MnPtSi (space group F-43m)
functional: DFT-r2SCAN
unit cell volume (12 atoms): 197.6 Å³

WMo2 (space group P-3m1)
functional: DFT-PBE
volume of the conventional unit cell: 47.64 Å³
number of formula units Z: 1
volume per atom: 15.88 Å³

NiAl (space group P-6m2)
functional: DFT-r2SCAN
unit cell volume: 24.31 Å³
number of formula units Z: 1

Al4S4SeTe (space group C2/m, #12)
functional: DFT-PBEsol
volume of the unit cell: 487.7 Å³
number of formula units Z: 2
volume per atom: 24.39 Å³

CdCu4S5 (space group R3m, #160)
functional: BLYP
unit cell volume (hexagonal axes): 623.7 Å³
number of formula units Z: 3

GdCu6Zn2In4 (space group Immm, #71)
functional: PBE+U
cell volume (Z = 2): 440.4 Å³

Sn2GeSi5 (space group Cm)
functional: GFN1-xTB (tight binding)
unit-cell volume: 389.0 Å³
number of atoms in the cell: 16

VN (space group P63/mmc)
functional: MACE-MPA-0 (machine-learned potential)
conventional cell volume (Z = 2): 35.63 Å³
volume per atom: 8.908 Å³

AlO(OH) (space group Pmn21)
functional: HSE06+D3
unit cell volume (8 atoms): 55.04 Å³

ZrHfO4 (space group P4/mmm)
functional: PBE+D3(BJ)-ATM
conventional cell volume: 65.70 Å³
number of formula units Z: 1

ScAl3N4 (space group Pm-3m, #221)
functional: MACE-MPA-0+D3(BJ) (machine-learned potential)
unit cell volume (8 atoms): 73.59 Å³
volume per atom: 9.199 Å³

Sr8Au2Sn (space group C2/m, #12)
functional: DFT-r2SCAN
unit cell volume: 858.0 Å³
number of atoms in the cell: 22